Simulation summary

- La2RhSi3 (space group P6/mmm): r2SCAN real part ε1 of the complex permittivity for 633 nm light 3.9, absorptive part ε2 of the complex permittivity for 633 nm light 18
- C6H4Cl2N2Ni (space group Pnma): r2SCAN+rVV10 net magnetization 0.0 μ_B/atom
- O₅P₂ (space group P4₁2₁2): r2SCAN energy above the hull (EAH) 28 meV per atom, cohesive energy 5.09 eV/atom, mass density 3.37 g/cm^3 [expt.: P4O10 (H-form, R3c): density 2.3 g/cm³; P4O10 (phase not stated): cohesive energy 6734.3 kJ/mol (298 K)]
- Ti₀.₅Zr₀.₅ (space group P6₃/mmc), random solid solution: r2SCAN energy of mixing 53.3 meV per atom, interaction parameter Ω 0.213 eV per shared site, mass density 5.66 g/cm^3, unit-cell volume increase over the Vegard value 0.7 %
- AgLa₂Ni (space group P2₁/m): r2SCAN shear modulus of elasticity 10.4 GPa, Young's modulus 29.2 GPa, negative ratio of transverse to axial strain 0.41, mass density 7.12 g/cm^3, bulk modulus B 51.1 GPa, universal anisotropy 0.92
- Cl₆TiTlV (space group C2/c): r2SCAN+U+rVV10 Ti–Cl nearest-neighbor distance 2.43 Å, V–Cl nearest-neighbor distance 2.48 Å, Tl–Cl nearest-neighbor distance 3.13 Å
- SSeTi (space group P3̄m1): rVV10 softest optical mode frequency at q = 0 (negative if unstable) 30.21 cm⁻¹
- mixed-valence perovskite AuCsI₃: r2SCAN + SOC (remark: The undoped crystal's own electrons and holes change the coefficient by 10 μV/K or more up to 10¹⁹ per cm³ at 600 K and up to 10¹⁹ at 900 K, and the second set's often at heavier doping and lower temperature too. Those values, of which some even have their sign reversed, hang on the gap, and on giving electrons and holes the same relaxation time. r2SCAN usually makes a gap too narrow. HSE06 gives these bands a gap of 0.73 eV) thermopower S (undoped, T = 300 K) -49 uV/K, thermopower S (undoped, T = 600 K) -57 uV/K, thermopower S (undoped, T = 900 K) -68 uV/K
- Sb₂ScV₂Zr (space group I4mm): r2SCAN+SOC E_form -0.6 eV/atom
- BaSe₃Zr (space group Pnma): r2SCAN+rVV10 shear modulus of elasticity 28.5 GPa, Young's modulus 71.9 GPa, negative ratio of transverse to axial strain 0.26, mass density 5.66 g/cm^3, bulk modulus B 49.6 GPa, universal anisotropy 0.77
- RuY₅ (space group C2/m): r2SCAN maximum atomic magnetic moment μ_max 0.53 Bohr magnetons, volume magnetization μ0M 0.00 T, abs(P(EF)) 0.00 %, energy change from FM to the most stable non-FM ordering -17 meV per magnetic atom
- Y2Ni2Al (space group Immm): r2SCAN optical absorption per unit volume of a small spherical particle in water between 400 and 700 nm 20 μm²/μm³, optical absorption per unit volume of a small spherical particle in water between 700 and 1350 nm 5.6 μm²/μm³
- low quartz (O₂Si), S(O)-Sn(Si) pair: r2SCAN (remark: S_O–Sn_Si(+3) may not be converged) ε(+1/+3) − Ev 0.12 eV
- LiS₂Y (space group R3̄m): r2SCAN with the gap of HSE06, with independent particles extinction coefficient κ of the film at a wavelength of 248 nm 1.33, index of refraction of the film at 248 nm 2.36
- HfPdPt6 (space group P4/mmm): r2SCAN real part ε1 of the complex permittivity for 633 nm light 4.3, absorptive part ε2 of the complex permittivity for 633 nm light 23
- Mo₅Nb₃ (space group P4/mmm): r2SCAN atomic volume 16 Å^3/atom
- BaP₃ (space group C2/m): r2SCAN+rVV10 mean net atomic charge of Ba from Bader analysis 1.39 e, mean net atomic charge of P from Bader analysis -0.46 e
- C₁₆H₁₂N₂O₈ (space group P1̄), F(O) defect, site 2i at 0.31 0.17 0.72: r2SCAN+rVV10 with HSE06 band edges ZPL energy for electron capture by the +1 charge state 2.40 eV, Franck–Condon relaxation energy on electron trapping by the +1 charge state 0.25 eV, average phonon energy for electron capture in charge state +1 121 meV, classical NMP barrier (e⁻ capture, initial charge state +1) 4.57 eV, PL peak position for radiative electron capture by the +1 charge state 2.14 eV, luminescence band width at 300 K for capture of an electron by the defect with charge +1 0.42 eV
- Ba₃PtSe₂ (space group Immm): r2SCAN and r2SCAN+rVV10 ion-clamped dielectric constant 6.01, ε_ionic 8.43, optical index n 2.45, birefringence δ 0.030, reflectivity below the band gap 0.177, electronic dipole polarizability 31.1 Å³ per formula unit
- Na₂O₁₃W₄ (space group P1̄): G0W0 with spin-orbit coupling computed energy band gap 4.8 eV
- Im-3m W(110) on F-43m BeSe(110): r2SCAN+rVV10 (remark: this method failed a lab check: work of separation) W_sep 1.95 J/m²
- Al₂GeO₆Pb (space group C2/c): r2SCAN electron effective mass me* at 11° from c 0.77 m0, electron effective mass at 11° from the normal to the bc plane 1.6 m0, effective mass of electrons along the crystallographic b axis 3.6 m0
- Li₃Nb₄O₁₂Sr (space group Im3̄), S(O) defect, 1 in 24: HSE06 electronic DOS in a window of about ±0.4 eV centered on the Fermi energy 0.133 states/eV per atom
- Sr5CaTe6 (space group C2/m): r2SCAN+rVV10 root-mean-square displacement of tellurium atoms along a at 298 K 0.105 Å, rms displacement of Te along the b axis at 298 K 0.105 Å, rms displacement of Te along c at 298 K 0.105 Å
- Mg₃O₆Te (space group R3̄): r2SCAN+rVV10 atomic volume 11 Å^3/atom
- hexagonal WS₂(0001)/monoclinic La₂Si₂O₇(011): r2SCAN+rVV10 with HSE06 band edges valence-band offset (film minus the substrate) 0.348 eV, conduction-band offset (film minus the substrate) -5.10 eV
- CuGaSSe (space group I2₁2₁2₁): r2SCAN shear modulus of elasticity 35.4 GPa, Young's modulus 92.1 GPa, negative ratio of transverse to axial strain 0.30, mass density 5.04 g/cm^3, bulk modulus B 77.2 GPa, universal anisotropy 0.80
- AlMnZr₂ (space group P4/mmm): r2SCAN spectral width of the hyperbolic regime 0.00 eV, mean interband ε″ (800–2500 nm) 48
- As₂EuRu₂ (space group I4/mmm): r2SCAN Bader volume averaged over Eu sites 19.4 Å³, Bader volume averaged over Ru sites 17.9 Å³, Bader volume averaged over As sites 19.4 Å³
- C₆H₁₂N₂O₃ (space group P1̄): r2SCAN+rVV10 computed energy band gap 5.0 eV
- BCoHO₉P₂Pb (space group P1̄): r2SCAN+U mh* (6° from a) 4.5 m0, hole effective mass mh* at 6° from the b* axis 15 m0
- Ag8Te3Se (space group P1), electrons: r2SCAN + SOC (remark: The undoped crystal's own electrons and holes change the coefficient by 10 μV/K or more up to 10¹⁹ per cm³ at 600 K and up to 10¹⁹ at 900 K, and the second set's often at heavier doping and lower temperature too. Those values hang on the gap, and on giving electrons and holes the same relaxation time. r2SCAN usually makes a gap too narrow. HSE06 gives these bands a gap of 0.56 eV) thermopower S with 1e+18 carriers/cm³ at 300 K -321 uV/K, thermopower S with 1e+19 carriers/cm³ at 300 K -136 uV/K, thermopower S with 1e+20 carriers/cm³ at 300 K -33 uV/K